{"formula": "rhombohedral AgCo₃Rh", "sg": "No. 160", "xc": "DFT (PBEsol)", "unit cell volume (hexagonal axes, 15 atoms) [Å³]": 187.5}
{"formula": "monoclinic Bi₂BaO₄", "sg": "No. 12", "xc": "r2SCAN meta-GGA", "unit cell volume [Å³]": 603.1, "number of atoms in the cell": 28}
{"formula": "antiperovskite SnSc₃C", "xc": "RPBE", "unit cell volume (5 atoms) [Å³]": 95.79, "volume per atom [Å³]": 19.16}
{"formula": "MgSn2As2", "sg": "R-3m", "xc": "r2SCAN meta-GGA", "unit cell volume (hexagonal axes, 15 atoms) [Å³]": 361.6, "volume per atom [Å³]": 24.11}
{"formula": "ZrPtPd2", "sg": "P4/mmm", "xc": "HSE06 hybrid DFT", "unit cell volume [Å³]": 63.83, "number of formula units Z": 1, "volume per atom [Å³]": 15.96}
{"formula": "monoclinic Pd₃CoV₃TiSi₄", "sg": "No. 6", "xc": "SevenNet-l3i5 (machine-learned potential)", "unit cell volume (12 atoms) [Å³]": 166.4, "volume per atom [Å³]": 13.87}
{"formula": "Fe13Pt3", "sg": "Pm-3m", "xc": "r2SCAN meta-GGA", "unit cell volume (Z = 1) [Å³]": 202.7}
{"formula": "TaNb2IrNi2", "sg": "I4/mmm", "xc": "DFT (PBEsol)", "unit cell volume (Z = 4) [Å³]": 347.6}
{"formula": "trigonal HgNbHf₂B₄", "sg": "No. 156", "xc": "r2SCAN meta-GGA", "unit cell volume (8 atoms) [Å³]": 99.36}
{"formula": "Cs2ZnTe", "sg": "Fm-3m", "xc": "r2SCAN+rVV10", "unit cell volume [Å³]": 694.7, "number of atoms in the cell": 16}
{"formula": "Ba2SmCu3O6", "sg": "P4/mmm", "xc": "r2SCAN meta-GGA", "unit cell volume (12 atoms) [Å³]": 178.8, "volume per atom [Å³]": 14.90}
{"formula": "tetragonal Sn₂MgBeSb₄", "sg": "No. 121", "xc": "rVV10", "unit cell volume (16 atoms) [Å³]": 517.2}